With HSE06, we obtain for Sr2CO4 (Pnma, no. 62) a calculated band-gap energy of 7.22 eV.
With r2SCAN+rVV10, we obtain for glassy In0.74Si0.26O1.63 (remark: a learned potential made the glass) an average Born effective charge of In of 3.25 e, an average Born effective charge of O of -1.99 e and an average Born effective charge of Si of 3.26 e.
With r2SCAN+rVV10, we obtain for Ir(001) on BaO(001) (rock salt type) (remark: this method failed a lab check: a work of adhesion's change between two substrates) a W_sep of 1.38 J/m², an adhesion work (no more than twice the surface energy of the metal) of 1.38 J/m² and an equilibrium wetting angle θeq of 128 degrees.
Calculations on n-type carriers in CuSnIrS4 (Imma, no. 74) with HSE06 + SOC yield a Seebeck coefficient (1e+18 cm⁻³ doping, 600 K) of -489 μV K⁻¹, a Seebeck coefficient (1e+19 cm⁻³ doping, 600 K) of -295 μV K⁻¹ and a Seebeck coefficient (1e+20 cm⁻³ doping, 600 K) of -127 μV K⁻¹.
Calculations on KGeWO5 (C2/c, no. 15) with r2SCAN+U yield a V/N of 13.6 Å3/atom.
With r2SCAN, we obtain for a neutral La vacancy in La4Si2O7S3 (I41/amd) (site 16h at 0 0.01 0.34, La-rich) a formation energy E_f of 9.86 eV.
With optB88-vdW, we obtain for rhombohedral antimony tritelluride (R-3m, no. 166) (+1.6% uniaxial strain along [1-100], other dimensions held) a strain energy of 1.833 meV per atom and a uniaxial tensile stress (negative in compression) of 1.093 GPa.
Calculations on a (10-11) slab of NdGa2 (P6/mmm, no. 191) (terminated by Ga over Nd) with r2SCAN yield a WF of 3.88 eV.
Calculations on NaAgBiBr5 (C2/c, no. 15) with r2SCAN+rVV10 yield an energy above the convex hull of 51 meV per atom, a cohesive energy of 2.70 eV atom⁻¹, a crystal density of 4.92 g/cm³ and a ΔEf with SOC of -0.872 eV atom⁻¹.
With r2SCAN, we obtain for a neutral Sn vacancy defect in ordered ZnSn0.5Ge0.5N2 (I-4, no. 82) (Sn-rich) a formation energy E_f of 6.70 eV.
Calculations on CsLiCuBi (P-3m1) with r2SCAN+rVV10 yield a crystal density of 5.18 g/cm³, an E_compound − E_competing phases of 171 meV per atom, a cohesive energy of 2.54 eV atom⁻¹ and a D(EF) of 0.22 per eV per atom.
Calculations on a (210) slab of magnesium sulphide (F-43m, no. 216) (terminated by a half-occupied layer of S over Mg, from the bulk band edges) with r2SCAN yield a surface ionization potential of 6.99 eV.